Compound	Space group	Method	Result
NiY6Te5	C2/m	r2SCAN+rVV10	occupation n_5p per Te atom 4.6; occupied Te 5p band centre relative to EF -3.88 eV
Pd4Zr2HfP4	Pm	r2SCAN	occupation n_3p per P atom 3.8; occupied P 3p band centre relative to EF -4.31 eV
Na2Sc2TeS6	C2/m	r2SCAN	occupation n_3d per Sc atom 1.6; occupation n_5s per Te atom 1.9; tellurium 5s band centre (filled states only, valence band top at zero) -10.96 eV; occupation n_5p per Te atom 2.9; occupation n_3p per S atom 4.8; sulfur 3p band centre (filled states only, valence band top at zero) -2.20 eV
C6H10NNaO9S	P-1	r2SCAN+rVV10	occupation n_1s per H atom 0.5; hydrogen 1s band centre (filled states only, valence band top at zero) -6.34 eV; occupation n_3p per S atom 1.5; sulfur 3p band centre (filled states only, valence band top at zero) -6.67 eV